DFT results

Compound  Space group  Method  Result
Y3Au2Ga  P4/mmm  DFT (PBEsol)  conventional cell volume (6 atoms) 133.6 Å³; volume per atom 22.27 Å³
Na2InSbI6  R3  DFT (r2SCAN)  conventional cell volume (hexagonal axes, 30 atoms) 1238 Å³
O  Cmcm  rVV10  conventional cell volume 92.27 Å³; number of atoms in the cell 8
TiS3  P21/m  DFT (PBE)  conventional cell volume 166.2 Å³; number of formula units Z 2
Lu3Ru4Ge13  Pm-3n  DFT (PBEsol)  conventional cell volume (40 atoms) 698.8 Å³
Ga10N8AsP  C222  GFN1-xTB (tight binding)  conventional cell volume (Z = 2) 592.6 Å³
BeZnSeTe  Pmm2  r2SCAN+D3(BJ)  conventional cell volume 88.57 Å³; number of atoms in the cell 4
Sc2Ti2GeSi  P4mm  DFT (r2SCAN)  conventional cell volume 110.4 Å³; number of formula units Z 1